Simulation summary

formula	symmetry	theory	result
MnV2S6	C2/m	rVV10	unit cell volume 320.2 Å³; number of formula units Z 2; volume per atom 17.79 Å³
rhombohedral magnesium calcium oxide (MgCaO$_2$)	#166	LDA+U	unit cell volume (hexagonal axes) 132.4 Å³; number of formula units Z 3
Zr4Ti5Al3	P-6m2	r²SCAN	unit cell volume 226.7 Å³; number of formula units Z 1
TaNb5Si2	P-4m2	PET-MAD-S 1.6 (machine-learned potential)	unit cell volume (8 atoms) 133.5 Å³